Simulation summary

| formula | space group | theory | result |
|---|---|---|---|
| Ti3AlO | Pm-3m, no. 221 | DFT-r2SCAN | volume of the unit cell 69.25 Å³; number of atoms in the cell 5 |
| KCoB4O6F3 | P21/c | r2SCAN+U | volume of the unit cell 605.4 Å³; number of atoms in the cell 60 |
| TiWPtAl | P4mm, no. 99 | DFT-PBE | volume of the unit cell 62.11 Å³; number of formula units Z 1 |
| Be3Hg2Si5As10 | I-4, no. 82 | r2SCAN+rVV10 | volume of the unit cell (Z = 4) 1654 Å³; volume per atom 20.67 Å³ |
| CoPt7Ge2 | Cm | DFT-PBEsol | volume of the unit cell 309.5 Å³; number of atoms in the cell 20 |
| Cd2ZnTe3 | P3m1 | DFT-PBE | volume of the unit cell (6 atoms) 203.8 Å³ |
| ordered Cd0.25Zn0.75S | P3m1, no. 156 | DFT-PBE | volume of the unit cell 173.0 Å³; number of atoms in the cell 8 |
| Zr2Ti2CrN5 | I4/mmm, no. 139 | DFT-PBEsol | volume of the unit cell 206.9 Å³; number of atoms in the cell 20 |
| Ti4Ir3PtGe4 | P-43m, no. 215 | DFT-r2SCAN | volume of the unit cell (12 atoms) 209.1 Å³ |
| rock-salt LaP | Fm-3m | r2SCANh | volume of the unit cell (8 atoms) 224.2 Å³; volume per atom 28.02 Å³ |
| FrAuBr3 | I4/mmm, no. 139 | r2SCAN+rVV10 | volume of the unit cell 675.2 Å³; number of formula units Z 4 |
| orthorhombic CuGeO3 | - | r2SCAN+U | volume of the unit cell (10 atoms) 120.7 Å³ |